Computed values

compound & symmetry & system & theory & remark & result \\
\hline
gamma-Li$_{2}$BeSiO$_{4}$ & - & - & r2SCAN & - & longitudinal piezoelectric e constant maximised over direction 0.17 C/m2; max. longitudinal piezo coefficient d 1.1 pC/N; largest shear component of the piezoelectric strain tensor 2.1 pC/N; abs(d$_{h}$) 0.0 pC/N; maximum longitudinal g coefficient 19.8 mV m/N; maximum k_t² 0.3 % \\
cubic TiS$_{2}$ & - & n-type conduction & r²SCAN + spin-orbit coupling & The undoped crystal's own electrons and holes change the coefficient by 10 μV/K or more up to 10¹⁹ per cm³ at 300 K, up to 10²⁰ at 600 K and up to 10²⁰ at 900 K, and the second set's often at heavier doping and lower temperature too. Those values, of which some even have their sign reversed, hang on the gap, and on giving electrons and holes the same relaxation time. r2SCAN usually makes a gap too narrow. HSE06 gives these bands a gap of 0.23 eV & peak τ-scaled power factor σS²/τ at 600 K under the constraint abs(S) ≥ 100 μV K⁻¹ 12 ×10¹⁰ W/(m K² s); peak τ-scaled power factor σS²/τ at 900 K under the constraint abs(S) ≥ 100 μV K⁻¹ 27 ×10¹⁰ W/(m K² s) \\
Co$_{8}$N & Fm-3m, #225 & - & r2SCAN & - & magnetic moment 1.49 μB/atom \\
In2PaBr4Cl2 & C2/m & - & r²SCAN+rVV10 & - & Br 4p electron count per atom (filled states) 5.2; centroid of the occupied Br 4p PDOS (E$_{VBM}$ = 0) -3.63 eV; Cl 3p electron count per atom (filled states) 5.3; centroid of the occupied Cl 3p PDOS (E$_{VBM}$ = 0) -4.08 eV \\
Np$_{2}$ClF$_{5}$ & Immm, #71 & - & r2SCAN & - & m*$_{h}$,a 25 m0 \\
TiMo$_{2}$Ge$_{6}$ & C222, #21 & substitutional As on the Ge site (As$_{Ge}$) (next to 5 Ge, 2 Mo and 3 Ti), on 1 of 24 sublattice sites & r2SCAN & - & a-axis length 4.897 Å; b 8.427 Å; c 6.664 Å; doped-site bond distance d$_{avg}$, averaged over the 10 nearest neighbours 2.746 Å; ΔV$_{atom}$/V$_{atom}$ 0.097 % \\
tetragonal Ga$_{2}$AsP(001) [zincblende (100)] with a cubic GaP(100) overlayer, lattice match 4 & - & - & r²SCAN+rVV10 & - & shortest interfacial contact distance 2.36 Å; interfacial dipole 0.16 eV \\
ZrTaC$_{2}$ & P4/mmm, #123 & - & r2SCAN & - & DOS at E$_{F}$ 0.27 per eV per atom \\
YCu$_{2}$B$_{2}$C & I4/mmm, #139 & - & r2SCAN & - & ΔE$_{f}$ -0.36 eV atom⁻¹ \\
interface of β-Al$_{0.75}$In$_{0.5}$Ga$_{0.75}$O$_{3}$ with β-Al$_{1.5}$Ga$_{0.5}$O$_{3}$ grown on β-Al$_{0.5}$Ga$_{1.5}$O$_{3}$(010) & - & - & a dielectric-dependent hybrid + spin-orbit coupling & - & conduction band offset E$_{c}$(β-Al$_{1.5}$Ga$_{0.5}$O$_{3}$) − E$_{c}$(β-Al$_{0.75}$In$_{0.5}$Ga$_{0.75}$O$_{3}$) 1.63 eV; calculated band gap E$_{g}$ of β-Al$_{0.75}$In$_{0.5}$Ga$_{0.75}$O$_{3}$ 4.94 eV; calculated band gap E$_{g}$ of β-Al$_{1.5}$Ga$_{0.5}$O$_{3}$ 6.78 eV \\
Bi$_{2}$BrF$_{5}$ & Immm, #71 & - & r2SCAN & - & DOS effective mass m$_{d}$* of the conduction band 1.2 m0; effective density of states at the conduction band edge at 300 K 3.1e+19 cm^-3; ΔE to next CB 1.26 eV; hole effective mass 6.9 m0; m*$_{DOS}$,h 12 m0; VB effective density of states at 300 K 9.8e+20 cm^-3 \\
Tl3Zn2PdF9 & P-3m1 & - & r2SCAN & - & convex hull distance ΔE$_{hull}$ 6 meV/atom; atomisation energy per atom 3.53 eV atom⁻¹; density ρ 7.73 g cm⁻³; E$_{form}$ (SOC) -2.079 eV atom⁻¹ \\
C6H4ClNO2 & P-1 & at 3 GPa & r²SCAN+rVV10 & - & electron effective mass m* 1.16 m0 \\
C$_{12}$H$_{14}$CoLiN$_{10}$O$_{2}$ & C2/c, #15 & - & r²SCAN+rVV10 & - & band gap pressure coefficient -82.7 meV/GPa; calculated volumetric deformation potential of the energy gap 1.13 eV; calculated hydrostatic deformation potential of the lowest direct gap (dE/d ln V) 1.13 eV; bulk modulus B 13.7 GPa \\
NiAu$_{2}$CuIn$_{2}$ & P3m1, #156 & - & PBEsol+DMFT & - & highest long-lived on-site d-electron moment in the paramagnetic (PM) phase 0.068 Bohr magnetons; largest instantaneous d-electron local moment 0.939 Bohr magnetons; mass enhancement factor 1.184 \\
ordered Mg$_{0.75}$Hg$_{0.25}$S & Pmn2$_{1}$, #31 & - & r2SCAN & - & Fröhlich polaron binding energy E$_{p}$ (hole) 96 meV; electron polaron binding energy (Fröhlich model) 41 meV \\